Calculated properties

r²SCAN gives Y2Pt3Zn (space group Fmmm) a reflectance (450 nm) of 48 %, a reflectance (550 nm) of 48 %, a reflectance (633 nm) of 48 % and a reflectance (650 nm) of 48 %.